[r2SCAN+rVV10] Sn2CSi [R3m, No. 160]: energy of formation = 0.57 eV/atom
[WC] CdSn5S6 [C2/m, No. 12] (remark: doubtful: it includes the strain energy of another functional's geometry): energy of formation = -0.52 eV/atom
[RPA@r2SCAN] HfAgF6 [R-3, No. 148]: energy of formation = -2.78 eV/atom
[PET-OMat-S (machine-learned potential)] Mo8Rh4AlNi3 [I4/mmm, No. 139]: energy of formation = -0.09 eV/atom
[r2SCAN+rVV10, corrected for spin-orbit coupling] niobium iron antimonide [F-43m, No. 216]: energy of formation = -0.27 eV/atom
[r²SCAN] ScMg2Au3 [P-3m1, No. 164]: energy of formation = -0.72 eV/atom
[PBEsol] VW2Fe4Ga [Pmmm, No. 47]: energy of formation = -0.03 eV/atom
[rev-vdW-DF2] ordered In0.375Ga0.625Sb [R3m, No. 160] (remark: doubtful: it includes the strain energy of another functional's geometry): energy of formation = -0.08 eV/atom
[r2SCAN+rVV10] Sr2RhSb2 [C2/m]: energy of formation = -0.94 eV/atom
[r²SCAN] PrCo2Al8 [Pbam, No. 55]: energy of formation = -0.44 eV/atom
[r2SCAN-L] Au2PdCuIn2 [C2] (remark: doubtful: it includes the strain energy of another functional's geometry): energy of formation = -0.17 eV/atom
[r²SCAN] AgAu4PdSn2 [Pm, No. 6], Pm atomic arrangement with 56% mixed pairs: energy of formation = -0.07 eV/atom